Calculated properties

| formula | space group | system | functional | result |
|---|---|---|---|---|
| B3 F12 Mg1 | #176 | - | r²SCAN+rVV10 | free-carrier plasma frequency 1.10 eV; root-mean-square Fermi velocity 1.29 ×10⁵ m/s; interconnect figure of merit ρλ 58.5 ×10⁻¹⁶ Ω m²; minimum unscreened plasma frequency 0.23 eV; Drude plasma energy (maximum over directions) 1.87 eV; resistivity scaling figure of merit ρλ for the best axis 20.5 ×10⁻¹⁶ Ω m² |
| BiIrSe | P213 | at 600 K | DFT-r2SCAN | cutoff frequency for 50% of the phonon heat transport 50 cm-1; cutoff frequency for 90% of the phonon heat transport 84 cm-1 |
| Sr2Ga3Al | Fmmm | - | DFT-r2SCAN | calculated bandgap energy 0.00 eV |
| As2 K4 Ni1 | #166 | - | DFT-HSE06 | calculated bandgap energy 1.66 eV |